When Ba3SrSn2O8 [Amm2] is calculated with hybrid DFT (HSE06), the unit cell volume is 447.5 Å³ and the number of atoms in the cell is 28.

We ran PET-OMat-S (machine-learned potential) on orthorhombic Fe2CoAu [Pmmm] and found that its cell volume V (4 atoms) is 52.99 Å³.